Calculated properties

| crystal | symmetry | method | volume [Å³/atom] |
|---|---|---|---|
| Ba(BF₄)F | #11 | DFT-r2SCAN | 14 |